- Cs₄EuSn₃Se₉ (R3, no. 146): r2SCAN+rVV10 net moment 7.00 μB/formula unit
- NaSrFeIrO₆ (R3, no. 146): r2SCAN+U net moment 0.00 μB/formula unit
- MgSi₂B₁₂ (Cmc2₁, no. 36): r2SCAN net moment 0.00 μB/formula unit
- HfCo7 (P4/mmm): r2SCAN net moment 10.4 μB/formula unit
- RbCoF₆ (R3̄m, no. 166): HSE06 (remark: another spin order may be lower) net moment 2.0 μB/formula unit
- Sc₆NiSi₃ (P6₃/m, no. 176): r2SCAN net moment 0.00 μB/formula unit
- ZnS (P6₄22, no. 181): PBEsol net moment 0.00 μB/formula unit
- Cs₂Ac₂NpS₆ (C2/m, no. 12): r2SCAN+rVV10 net moment 3.00 μB/formula unit
- Na₃Li₈CuAl₁₂O₂₄ (P3̄m1, no. 164): HSE06 net moment 0.00 μB/formula unit
- AcBN₂ (P1̄, no. 2): r2SCAN net moment 0.00 μB/formula unit
- Na₆AuBr₈ (I4/mmm, no. 139): r2SCAN+rVV10 net moment 0.00 μB/formula unit
- yavapaiite-type BaGe(PO₄)₂: r2SCAN net moment 0.00 μB/formula unit
- Lu₂HgO₄ (P3̄m1, no. 164): r2SCAN net moment 0.00 μB/formula unit
- Au₂SiS₃ (P1̄, no. 2): r2SCAN+rVV10 net moment 0.00 μB/formula unit
- Ba3SnBr2 (Immm): r2SCAN+rVV10 net moment 0.00 μB/formula unit
- Ca₂MnO₃ (P3̄m1, no. 164): LDA (remark: other calculations of this phase find no net moment) net moment 5.00 μB/formula unit
- Pd5Mn (Cmmm): PBEsol net moment 4.86 μB/formula unit
- Li₃RuRh (R3m, no. 160): r2SCAN (remark: the magnetic order is undecided) net moment 0.51 μB/formula unit
- EuHg₃ (P6₃/mmc, no. 194): r2SCAN net moment 7.15 μB/formula unit
- Mg₁₆Hf₁₅ReB₆₄ (P6/mmm, no. 191): r2SCAN net moment 0.00 μB/formula unit
- BaMnO₃ (P6₃mc, no. 186): RPBE (remark: in its own antiferromagnetic order) net moment 0.00 μB/formula unit
- Sr₅Te₂S₃ (P3̄m1, no. 164): r2SCAN+rVV10 net moment 0.00 μB/formula unit
- L21 Cu₂MnIn: revPBE+D3 net moment 3.67 μB/formula unit
- Cu₂MgSn₃S₈ (R3̄m, no. 166): r2SCAN+rVV10 net moment 0.00 μB/formula unit